monoclinic InKO6Si2 in C2/c, no. 15 | r2SCAN | energy above the convex hull: 6 meV/atom | atomisation energy per atom: 5.59 eV/atom | mass per unit volume: 4.12 g/cm3